* MnTiWO6 (space group No. 163): r²SCAN+U Curie–Weiss θ -21 K
* Sc11Nb3O24 (space group P1), interstitial Sc: r²SCAN with HSE06 band edges (remark: further charges may be stable) emission linewidth at 300 K for hole capture by the +2 charge state 0.61 eV
* Au6ZnGa (space group P-1): r2SCAN plasma energy 6.69 eV, Fermi-surface rms average of vF 10.9 ×10⁵ m/s, ρλ 12.5 ×10⁻¹⁶ Ω m², ωp,min 6.26 eV, maximum Drude plasma frequency 6.93 eV, product of resistivity and electron mean free path along the most favourable axis 11.9 ×10⁻¹⁶ Ω m²
* Li5CrO4 (space group No. 10): HSE06 maximum absolute site-projected moment within Cr spheres 2.48 μB